First-principles data

[DFT-r2SCAN] InYGe₂ (space group No. 123): volume per atom = 21.4 Å^3/atom
[DFT-r2SCAN] V2CrMn (space group P4/mmm): principal component of the electric field gradient at the vanadium site = 0.03 ×10²¹ V/m², principal component of the electric field gradient at the chromium site = 1.65 ×10²¹ V/m², EFG asymmetry (Cr) = 0.00, Cr quadrupolar coupling constant CQ (absolute value) = 5.99 MHz, Cr NQR frequency ν_NQR (highest line) = 3.00 MHz, principal component of the electric field gradient at the manganese site = -1.53 ×10²¹ V/m²
[DFT-r2SCAN] V3W3Mo (space group P-1): elastic stiffness constant C45 = -4.5 GPa, elastic stiffness constant C46 = 18.3 GPa, elastic stiffness constant C56 = 1.5 GPa
[DFT-r2SCAN] NbCuO₃ (space group No. 167): energy above hull (E_hull) = 81 meV atom⁻¹, cohesion energy = 5.87 eV per atom, mass per unit volume = 6.16 g/cm3